film of Pt(111) (Fm-3m) on Hf3AlN(001) (Cmcm) by r2SCAN+rVV10 -> work of separation per unit area 5.41 J m-2, shortest film–substrate distance 2.38 angstrom, work function of the film minus that of the substrate 1.77 eV